First-principles data

| crystal | symmetry | theory | unit cell volume (Z = 4) [Å³] | volume per atom [Å³] |
|---|---|---|---|---|
| ErCu2In | Fm-3m | PBEsol | 277.7 | 17.36 |